Computed values

formula, symmetry, system, method, "Eg used (HSE06+SOC, < 0 for band overlap) [eV]"
LaScNi2Bi2, P-4m2, "temperature: 300, bands: hse06, doping: 20", r²SCAN's bands fitted to HSE06's (with spin-orbit coupling), 0.19